crystal & symmetry & functional & ⟨μ_spin(Mn)⟩ including induced moments [Bohr magnetons] \\
\hline
rhombohedral B6Ba2MnO12 & R-3 & r2SCAN+U & 5 \\